Computed values

Compound & Symmetry & Case & Functional & Remark & Result \\
\hline
Mg4ZnGa & P4/mmm & +3% uniaxial deformation along [100] & GGA-PBEsol & doubtful & energy difference ΔE with respect to the unstrained lattice 2.104 meV/atom \\
ordered Si0.25Ge0.75 & R3m & (0001)-plane biaxial strain: +3% & MACE-MPA-0 (machine-learned potential) & - & energy difference ΔE with respect to the unstrained lattice 19.37 meV/atom; average in-plane normal stress (+ tensile, − compressive) 4.307 GPa \\
1T-HfSe2 & P-3m1 & +3.38% shear strain between [11-20] and [1-100] & r²SCAN+D3(BJ) & - & energy difference ΔE with respect to the unstrained lattice 4.609 meV/atom; τ_shear 1.740 GPa \\
Cd4SeTe3 & Pm & -1.5% biaxial strain in the (001) plane & GGA-PBEsol & - & energy difference ΔE with respect to the unstrained lattice 2.901 meV/atom; average in-plane normal stress (+ tensile, − compressive) -0.948 GPa \\
SmCo2P2 & I4/mmm & -1.6% uniaxial deformation along [001] & SevenNet-0 (machine-learned potential) & - & energy difference ΔE with respect to the unstrained lattice 1.071 meV/atom; σ_uniaxial (tensile > 0) -1.556 GPa \\
MnNi7 & Fm-3m & (001)-plane biaxial strain: -2.25% & MEAM (force field) & - & energy difference ΔE with respect to the unstrained lattice 8.564 meV/atom; average in-plane normal stress (+ tensile, − compressive) -5.740 GPa \\
MnFeZn4 & P4/mmm & +1.6% uniaxial strain along [100] & PET-OMat-S (machine-learned potential) & - & energy difference ΔE with respect to the unstrained lattice 0.911 meV/atom; σ_uniaxial (tensile > 0) 1.285 GPa \\
GaS & R-3m & +2.25% shear strain between [11-20] and [0001] & PET-OMat-S+D3(BJ) (machine-learned potential) & - & energy difference ΔE with respect to the unstrained lattice 0.373 meV/atom; τ_shear 0.239 GPa \\
Sr2PtAl & R3m & +2% uniaxial deformation along [11-20] & MACE-MPA-0 (machine-learned potential) & - & energy difference ΔE with respect to the unstrained lattice 1.310 meV/atom; σ_uniaxial (tensile > 0) 0.636 GPa \\
TaSn2PtS8 & P2/m & -1% biaxial strain in the (001) plane & r²SCAN+rVV10 & - & energy difference ΔE with respect to the unstrained lattice 2.302 meV/atom; average in-plane normal stress (+ tensile, − compressive) -1.755 GPa \\
Li2AlIrO4 & P2/m & -2% biaxial strain in the (100) plane & vdW-DF-cx & - & energy difference ΔE with respect to the unstrained lattice 9.035 meV/atom; average in-plane normal stress (+ tensile, − compressive) -8.066 GPa \\
Si & Ia-3 & +1.5% uniaxial deformation along [110] & DFT-LDA & - & energy difference ΔE with respect to the unstrained lattice 1.996 meV/atom; σ_uniaxial (tensile > 0) 2.400 GPa \\
CsRb2KS2 & P-4m2 & +1.2% uniaxial strain along [100] & GGA-PBEsol & - & energy difference ΔE with respect to the unstrained lattice 0.300 meV/atom; σ_uniaxial (tensile > 0) 0.212 GPa \\
delafossite AgInO2 & - & -3% uniaxial deformation along [11-20] & BLYP & - & energy difference ΔE with respect to the unstrained lattice 5.941 meV/atom; σ_uniaxial (tensile > 0) -3.811 GPa \\
AlSb & P42/mnm & -1.5% uniaxial deformation along [110] & SCAN+rVV10 & - & energy difference ΔE with respect to the unstrained lattice 1.148 meV/atom; σ_uniaxial (tensile > 0) -0.774 GPa \\
ordered Mg0.8Zn0.2O & I4/m & (100)-plane biaxial strain: +1.5% & DFT-LDA & - & energy difference ΔE with respect to the unstrained lattice 4.424 meV/atom; average in-plane normal stress (+ tensile, − compressive) 4.985 GPa \\